Calculated properties

an optimally tuned hybrid (PBE-based) predicts that Ba2ZnO2Br2 (space group #12) has a tuned short-range Fock exchange fraction α of 25.4 % and a spatial spread of the Wannier orbital on which the hybrid functional is tuned of 1.65 Å².
an optimally tuned hybrid (PBE-based) gives CuRhO2 (space group #194) a tuned short-range Fock exchange fraction α of 27.2 % and a spatial spread of the Wannier orbital on which the hybrid functional is tuned of 0.68 Å².
an optimally tuned hybrid (PBE-based) predicts that ScRhTe (space group F-43m) has a tuned short-range Fock exchange fraction α of 8.6 % and a spatial spread of the Wannier orbital on which the hybrid functional is tuned of 5.16 Å².
an optimally tuned hybrid (PBE-based) predicts that Na2CuAlP2 (space group Ibam) has a tuned short-range Fock exchange fraction α of 22.6 % and a spatial spread of the Wannier orbital on which the hybrid functional is tuned of 3.15 Å².
an optimally tuned hybrid (PBE-based) gives paratellurite (tellurium dioxide) a tuned short-range Fock exchange fraction α of 22.8 % and a spatial spread of the Wannier orbital on which the hybrid functional is tuned of 1.03 Å².
an optimally tuned hybrid (PBE-based) gives PbBi12O20 (space group I23) a tuned short-range Fock exchange fraction α of 16.0 % and a spatial spread of the Wannier orbital on which the hybrid functional is tuned of 1.71 Å².
an optimally tuned hybrid (PBE-based) gives Zn2GaO2(BO3) (space group #55) a tuned short-range Fock exchange fraction α of 25.4 % and a spatial spread of the Wannier orbital on which the hybrid functional is tuned of 0.99 Å².
an optimally tuned hybrid (PBE-based) gives BaZn(CO3)2 (space group #19) a tuned short-range Fock exchange fraction α of 34.9 % and a spatial spread of the Wannier orbital on which the hybrid functional is tuned of 1.90 Å².
an optimally tuned hybrid (PBE-based) predicts that thorium nitride fluoride (space group #129) has a tuned short-range Fock exchange fraction α of 17.8 % and a spatial spread of the Wannier orbital on which the hybrid functional is tuned of 3.43 Å².